formula	symmetry	system	method	excess energy per unit surface area vs. the bulk and free H₂ molecules [J/m2]
SnGe₂(100) surface	I4̄m2, tetragonal	H-passivated thin film, t = 8.4 Å	MACE-MPA-0 (machine-learned potential)	0.347